Computed values

formula, symmetry, system, theory, remark, result
NbIrZn, Cmcm, -, HSE06, -, volume per atom 15.7 Å3/atom
C14H12CuN4O4, P21/c, -, r2SCAN+rVV10, -, Curie transition temperature 0.16 K; T_ord (mean field) 0.38 K; Curie–Weiss temperature 0.38 K; total magnon bandwidth W_mag 0.40 meV
Zn4Ge4Te3Se, P3m1, -, MACE-MPA-0 (machine-learned potential), doubtful: the cell and its end members may not have kept one structure, ZnGeTe–ZnGeSe mixing energy (P3m1 endmembers as reference) 2.800 meV atom⁻¹
a-Ti0.7Sn0.3O2/4H-SiC heterojunction, -, -, r2SCAN with hybrid band edges, a learned potential made the glass, VBO (4H-SiC relative to Ti0.7Sn0.3O2) 1.852 eV
Ca5PoSe4, I4/m, -, r2SCAN shifted to the HSE06 gap with spin–orbit coupling, -, calculated optical absorption onset relative to E_g 0.56 eV; photon energy at which the direct absorption coefficient reaches 10 μm⁻¹ 3.72 eV; direct absorption coefficient at 589 nm 0.00 per μm; ideal PCE at 0.5 μm absorber thickness (direct transitions only) 5.5 %
Cs2CdTiO4, I-4, -, HSE06, -, C33 43.36 GPa; C44 13.82 GPa; Poisson's ratio (Voigt–Reuss–Hill average) 0.374; longitudinal wave velocity of the polycrystalline aggregate 3.577 km/s; polycrystalline transverse sound velocity 1.604 km/s; elastic-constant Debye temperature T_D 196.6 K
C3I3As3, R-3c, at 3 GPa, HSE06+D3, -, volume per atom 25.6 Å3/atom
IrPtSb4, P21/c, -, r2SCAN, -, volume per atom 22.6 Å3/atom
NaC2O3N2H3, P21/m, -, r2SCAN shifted to the HSE06 gap, -, refractive index in the long-wavelength limit 1.85; ion-clamped dielectric constant 3.44; RI at 589 nm 2.00; double refraction at long wavelengths 0.879; optical birefringence at 589 nm 1.180; photon energy at which the direct absorption coefficient reaches 1 μm⁻¹ 3.15 eV
Hf3Ni4Bi4, I-42m, "V_Bi, 4e site (0, 0, 0.27)", r2SCAN with HSE06 band edges, further charges may be stable, emission linewidth at 300 K for hole capture by the 0 charge state 0.18 eV
ZnRhF5, C2/c, "V_F, 4e site (0, 0.12, 0.25)", r2SCAN with HSE06 band edges, -, emission linewidth at 300 K for hole capture by the -1 charge state 0.46 eV
InGaCl4, Pnma, -, r2SCAN+rVV10, -, CBM effective mass 1.30 m_e